First-principles data

crystal  space group  case  functional  remark  result
NaPb2MnF11  C2/m  -  r2SCAN+U  -  ⟨μ_spin(Mn)⟩ including induced moments 5 μB
TiC on ZnTe(110)  -  -  r2SCAN with HSE06 band edges  this method failed a lab check: a barrier's change between two contacts on one III–V crystal; this method failed a lab check: a barrier's change between two nitrides or other such compounds on Si or Ge  electron barrier height 0.76 eV; hole barrier height 1.20 eV
CoRhTe4  P21/c  -  r²SCAN  -  electron occupation of the 3d subshell per cobalt atom 7.9; normalized first moment of the occupied Co 3d projected density of states about E_F -2.01 eV; electron occupation of the 4d subshell per rhodium atom 8.3; normalized first moment of the occupied Rh 4d projected density of states about E_F -3.20 eV; electron occupation of the 5s subshell per tellurium atom 1.8; normalized first moment of the occupied Te 5s projected density of states about E_F -12.19 eV
ZrTiNi4  Cmmm  -  r²SCAN  -  formation energy from the elements -0.34 eV per atom
Ta6Nb5Au  Immm  -  r²SCAN  -  shortest Ta–Nb distance 2.78 Å; shortest Ta–Au distance 2.87 Å
C6H13NO4  P2/c  -  r2SCAN+rVV10  -  44 component of the elastic stiffness tensor in Voigt notation 0.3 GPa; 55 component of the elastic stiffness tensor in Voigt notation 16.8 GPa; 66 component of the elastic stiffness tensor in Voigt notation 7.9 GPa; 15 component of the elastic stiffness tensor in Voigt notation -8.3 GPa; 25 component of the elastic stiffness tensor in Voigt notation 1.4 GPa; 35 component of the elastic stiffness tensor in Voigt notation -19.6 GPa
C32H26Mn2N4O10  P-1  -  r2SCAN+rVV10  -  44 component of the elastic stiffness tensor in Voigt notation 15.1 GPa; 55 component of the elastic stiffness tensor in Voigt notation 5.9 GPa; 66 component of the elastic stiffness tensor in Voigt notation 10.1 GPa; 14 component of the elastic stiffness tensor in Voigt notation 4.5 GPa; 15 component of the elastic stiffness tensor in Voigt notation -1.4 GPa; 16 component of the elastic stiffness tensor in Voigt notation -4.1 GPa
HgIr2S4  Fd-3m  -  r²SCAN  -  average volume per atom 19.2 Å³/atom
VAsO2Br  P21/m  -  r2SCAN+U  -  average volume per atom 16.4 Å³/atom
MoZnInF6  P312  -  HISS  -  m_e* 0.89 m0
PbSnMoO6  P3  -  AFQMC on cohesion (with the RPA's size correction)  -  AFQMC cohesive energy 5.03 eV per atom; correlation share of E_coh 56 %
AgAlTe2(101) [I-42d]/CaSO4(100) [Cmcm] stack  -  -  r2SCAN+rVV10  -  separation work 0.244 J/m^2; shortest distance across the interface 1.93 Å; interfacial dipole 0.562 eV
Sc2Si  Pnma  -  r²SCAN  -  G-modulus 50 GPa; Young modulus 125 GPa
gallium orthovanadate  P2/c  -  r²SCAN  -  average volume per atom 9.7 Å³/atom
AgMgAsO4  I-4  molybdenum replacing arsenic (Mo_As), atomic chemical potentials pinned by the products of host decomposition  r2SCAN with HSE06 band edges  further charges may be stable  formation energy (E_F = E_g/2) 0.76 eV
Ca2LaS3  Immm  -  r²SCAN  -  zz component of the Ca electric-field-gradient tensor in its principal axis system 0.36 ×10²¹ V/m²; EFG asymmetry parameter η at the Ca site 0.18; magnitude of the Ca quadrupole coupling constant 0.353 MHz; max. NQR freq. (Ca) 0.075 MHz; zz component of the La electric-field-gradient tensor in its principal axis system 1.69 ×10²¹ V/m²; EFG asymmetry parameter η at the La site 0.43